First-principles data

Crystal, Space group, Case, Functional, Remark, Result, measured
AuAlTe2, Pccm, -, r2SCAN+rVV10, -, formation energy per atom -0.32 eV/atom, -
Hf4Se5S3, Pm, Pm order with 54% unlike pairs, HSE06+D3, -, calculated bandgap 1.09 eV, -
Ba3PbCu4Te8, I4mm, -, r2SCAN meta-GGA, -, volumetric mass density 6.407 g cm⁻³; ⟨dNN⟩ 2.798 angstrom; lattice constant a 6.890 angstrom; lattice parameter c 20.68 angstrom; avg. distance from Ba to its 14 NNs 3.788 angstrom; avg. distance from Pb to its 14 NNs 4.015 angstrom, -
PuCe5N6, No. 12, -, r2SCAN meta-GGA, -, formation energy per atom -1.67 eV/atom, -
TaGaOCl4, C2, -, vdW-DF2, -, hole eff. mass (directional harmonic avg.) 0.878 m_e, -
MnMgF6, No. 148, -, r2SCAN+rVV10, the magnetic order is undecided, total magnetic moment per atom 0.38 μ_B/atom, -
ordered Hf0.4Zr0.6Se2, No. 12, "atomically thin sheet, 1-layer-thick film", rVV10, -, cleavage energy 0.40 J/m2, -
Sn4As3, R-3m, "neutral Sn vacancy, site 6c at 0 0 0.29, Sn-rich", r2SCAN+rVV10, -, defect formation energy 0.72 eV, -
"a-Si-N (48.8 at.% N, balance Si, ρ = 3.1 g/cm³)", -, -, r2SCAN+rVV10, a learned potential made the glass, pressure P 4.9 GPa, -
amorphous Al88La12 oxide, -, -, r2SCAN meta-GGA, a learned potential made the glass, total dielectric constant (electronic + ionic) 10.246, -
Sc2RhPt9, P4/mmm, -, r2SCAN meta-GGA, -, DOS(EF) 0.88 per eV per atom, -
TiCdK2O4, No. 82, +2.25% [001]/[110] shear strain, r2SCAN meta-GGA, -, calculated bandgap 3.53 eV, -
Sc2SrS4, No. 62, negative charge carriers (e⁻), r2SCAN + SOC, -, "Seebeck coefficient (1e+18 cm⁻³ doping, 900 K) -613 μV/K; Seebeck coefficient (1e+19 cm⁻³ doping, 900 K) -416 μV/K; Seebeck coefficient (1e+20 cm⁻³ doping, 900 K) -226 μV/K; Seebeck coefficient (1e+21 cm⁻³ doping, 900 K) -97 μV/K", -
CsN3S2O4, No. 14, -, r2SCAN meta-GGA, -, effective mass of electrons along the crystallographic b axis 20 m_e; electron effective mass along a direction 14° from [001] 30 m_e, -
N2H8AtCl, No. 216, -, DFT (PBEsol), -, hole eff. mass (directional harmonic avg.) 1.914 m_e; highest zone-center phonon frequency of the computed cell 3126 cm-1; energy relative to the composition-weighted average of NH4At and NH4Cl in their P-43m forms 27.67 meV/atom, -
CoZnB2O5, No. 15, -, r2SCAN+U, -, volumetric mass density 4.10 g cm⁻³, -
CuThPO, No. 129, -, r2SCAN meta-GGA, -, CIELAB lightness L* 71; CIE 1976 a* coordinate 0.00; b* coordinate in CIELAB colour space -2; metric chroma C*ab 2, -
MnScO3, P63cm, -, r2SCAN+U, -, heat capacity per unit mass at 300 K 0.646 J/(g K), -
YbTe, No. 225, -, r2SCAN+rVV10, -, unscreened Drude plasma energy 1.16 eV; energy of the lowest plasmon mode 12.41 eV; solar absorptivity of the opaque material 75 %; visible transmittance T_vis at a film thickness of 10 nm 73 %; mean imaginary part of the interband dielectric function from 800 to 2500 nm 7.5, -
P63/mmc PtSb(10-10) on Fm-3m Al(100), -, -, r2SCAN+rVV10, -, work of separation W_sep 1.97 J/m2; minimum distance across the interface d_min 2.44 angstrom; work function of PtSb minus that of Al 0.355 eV, -
PdPtMn2, No. 47, -, N12, not the ground state, total magnetic moment per atom 2.11 μ_B/atom, -
Zn2MgBa8, No. 12, -, r2SCAN meta-GGA, -, ⟨q_Bader⟩(Ba) 0.71 e; ⟨q_Bader⟩(Mg) -1.77 e; ⟨q_Bader⟩(Zn) -1.94 e, -
VFePdPt, I-4m2, -, r2SCAN + SOC, -, V orbital moment for magnetization along the a axis 0.016 μ_B, -
Hg2SO4, No. 13, -, "PET-OMATPES (a learned potential that was trained on r2SCAN), at its own relaxed structure and not DFT's", -, formation energy per atom -1.02 eV/atom, formation enthalpy = -743.58 kJ/mol (298 K)
RuNa3O5, No. 152, -, r2SCAN meta-GGA, -, ⟨q_Bader⟩(Na) 0.89 e; ⟨q_Bader⟩(Ru) 2.29 e; ⟨q_Bader⟩(O) -0.99 e, -
CeRuPO, P4/nmm, -, r2SCAN meta-GGA, -, cell volume per atom 16.2 Å³/atom, -
YZr2, Cmcm, -, r2SCAN meta-GGA, -, hyperbolic bandwidth 0.00 eV; mean imaginary part of the interband dielectric function from 800 to 2500 nm 46, -
AlCuTeSe, No. 9, 600 K, r2SCAN meta-GGA, -, phonon frequency below which 50% of the heat is carried for a grain size of 100 nm 42 cm-1; phonon frequency below which 90% of the heat is carried for a grain size of 100 nm 104 cm-1, -
SnPtNb2, No. 123, 119Sn Mössbauer spectrum, r2SCAN meta-GGA, -, isomeric shift of Sn referred to CaSnO3 or SnO2 1.36 mm/s; quadrupolar splitting for Sn 1.00 mm/s; Vzz(Sn) -12.1 ×10²¹ V/m²; Sn quadrupolar asymmetry parameter ηQ 0.00, -
Ag2ScSr, No. 123, -, r2SCAN meta-GGA, -, average Bader volume of Sr 20.9 Å3; average Bader volume of Sc 12.7 Å3; average Bader volume of Ag 31.6 Å3, -
BiVO5P, No. 2, 600 K, r2SCAN+U, -, κL along a in a single 100 nm grain 1.9 W m⁻¹ K⁻¹; κL ∥ b (within one 100 nm grain) 2.2 W m⁻¹ K⁻¹; grain-interior phonon thermal conductivity parallel to c at 100 nm grain size 2.1 W m⁻¹ K⁻¹, -
Al4Sr10Si6O, No. 71, -, r2SCAN meta-GGA, -, elastic modulus c11 88.7 GPa; elastic modulus c12 18.2 GPa; elastic modulus c13 23.7 GPa; elastic modulus c22 102 GPa; elastic modulus c23 21.9 GPa; elastic modulus c33 79.1 GPa, -